Within PBEsol, CaGa3 (space group Pm-3m, No. 221) is found to have a density of electronic states g(E) within roughly 0.2 eV on either side of the Fermi level of 0.383 states/eV per atom, an average electron speed at the Fermi level of 9.838 10⁵ m/s, a shear modulus (VRH average) of 37.78 GPa, a VRH Young's modulus of 91.06 GPa, a single-crystal elastic constant C11 of 95.24 GPa and a single-crystal elastic constant C12 of 29.55 GPa.

Within HSE06, Co6PtNi2 (space group P-3m1, No. 164) (remark: doubtful: the run may have ended in a false, metastable or unconverged electronic or spin state) is found to have a density of electronic states g(E) within roughly 0.2 eV on either side of the Fermi level of 0.458 states/eV per atom, a near-E_F spin polarization of -49.99 % and a largest atomic spin magnetic moment of 2.179 μB.

rock-salt TaC (+1.6% uniaxial strain along [110]) was studied in BLYP, where its density of electronic states g(E) within roughly 0.2 eV on either side of the Fermi level equals 0.338 states/eV per atom, its average electron speed at the Fermi level equals 8.950 10⁵ m/s, its elastic strain energy equals 4.226 meV atom⁻¹ and its σ (uniaxial, tension positive) equals 7.328 GPa.

TiPdSi2 (space group P4/mmm) was studied in WC, where its density of electronic states g(E) within roughly 0.2 eV on either side of the Fermi level equals 0.472 states/eV per atom and its average electron speed at the Fermi level equals 4.402 10⁵ m/s.